| Compound | Theory | Remark | Result |
|---|---|---|---|
| In0.125Al0.875N/Al0.9375Ga0.0625N heterostructure, strained to AlN (0001) | HSE06 with spin–orbit coupling | this method failed a lab check: barrier for holes | valence band offset Ev(In0.125Al0.875N) − Ev(Al0.9375Ga0.0625N) 0.282 eV |
| β-AlGaO3/β-Al0.25Ga1.75O3 heterostructure, strained to β-Ga2O3 (−201) | a dielectric-dependent hybrid with spin–orbit coupling | this method failed a lab check: barrier for holes | valence band offset Ev(β-AlGaO3) − Ev(β-Al0.25Ga1.75O3) -0.147 eV |